Computed values

Formula & Space group & Case & Theory & Average volume per atom [A^3/atom] \\
\hline
Hf$_2$In$_2$Rh$_3$ & R3m & - & r2SCAN meta-GGA & 18.4 \\
O$_{56}$P$_{16}$TiZr$_7$ & P-1 & - & PBE0 & 14.8 \\
Cd4Hg3S6Se & R3m & - & HISS+SOC & 25.5 \\
CuNi2Ge4O12 & P-1 & - & r2SCAN+U & 11.3 \\
boron bismuthide (BBi) & C2/m & - & r2SCAN+rVV10 & 21.8 \\
MnRu$_3$Zr$_4$ & P4/mmm & - & r2SCAN meta-GGA & 17.6 \\
TaPd6Al & P4/mmm & - & EAM (force field) & 15.4 \\
GaNaO$_4$Zn$_2$ & I-42m & -1% biaxial strain parallel to (110) & PBEsol+U & 11.5 \\